Computed values

Within r²SCAN, CGaScZr₂ [P4/mmm, No. 123] is found to have a V_zz at the C nucleus of 0.52 ×10²¹ V/m² and a quadrupole asymmetry parameter for carbon of 0.00.
Within r2SCAN+U, Ca₂Fe₃O₂₄P₆Sb [R3, No. 146] is found to have a Pugh's ratio B/G of 1.93, a speed of longitudinal sound waves of 7.38 km s⁻¹, a speed of sound (transverse waves) of 4.09 km s⁻¹, a mean acoustic wave velocity of 4.56 km s⁻¹, a Θ_D of 578 K and a κ_L,min of 1.6 W/(m K).
Within MACE-MPA-0 (machine-learned potential), Pb₇Sn₂ [P3̄1m, No. 162] is found to have a ΔH_f of 0.01 eV per atom.
the CdS/Zn₀.₈₁₂₅Mg₀.₁₈₇₅S₀.₃₇₅Te₀.₆₂₅ interface (substrate: InP(001)) was studied in HSE06+SOC, where its band offset CBM(Zn₀.₈₁₂₅Mg₀.₁₈₇₅S₀.₃₇₅Te₀.₆₂₅) − CBM(CdS) equals 1.048 eV, its band offset VBM(CdS) − VBM(Zn₀.₈₁₂₅Mg₀.₁₈₇₅S₀.₃₇₅Te₀.₆₂₅) equals -1.059 eV, its calculated band gap E_g of CdS equals 2.092 eV and its calculated band gap E_g of Zn₀.₈₁₂₅Mg₀.₁₈₇₅S₀.₃₇₅Te₀.₆₂₅ equals 2.080 eV.
Within r²SCAN, La₅Mg [P4/mmm, No. 123] is found to have a real dielectric function ε_1(633 nm) of -8.5 and an imaginary part of the relative permittivity at 633 nm of 21.
Within PBEsol+SOC, Cu2HfIn [Fm-3m] is found to have an unscreened plasma frequency of 5.5 eV, an RMS Fermi speed of 0.75 ×10⁶ m/s, a DOS at E_F summed over both spin channels of 0.32 per eV per atom, an electron-phonon coupling parameter λ_ep of 0.29, a transport electron-phonon coupling constant of 0.33 and a median phonon energy weighted by α_tr²F(ω)/ω of 10 meV.
Antisite silver on the gallium sublattice (AgGa) in Ag₂Ga₂S₃Se [C2, No. 5] was studied in r2SCAN with HSE06 band edges (remark: further charges may be stable), where its no. of unpaired e⁻ (charge 0) equals 0.00, its no. of unpaired e⁻ (charge -1) equals 1 and its no. of unpaired e⁻ (charge -2) equals 0.00.
Within r²SCAN, C₈Cl₄Mo₂NO₂ [P2/m, No. 10] is found to have a ratio of the two largest principal plasma energies (smaller/larger) of 0.43, a solar-weighted absorptance of a planar surface of 66 %, a T_vis (daylight, 10 nm thick film) of 82 %, a localized surface plasmon resonance quality factor −ε_1/ε_2 at 633 nm of 0.00, a reflectance (633 nm) of 25 % and a polarization-dependent reflectance difference (633 nm) of 37 points.